formula & functional & shortest interfacial contact distance [Å] & interface dipole [eV] \\
\hline
TiN(100) on a LaSeF(10-10) substrate & r²SCAN+rVV10 & 2.05 & -0.287 \\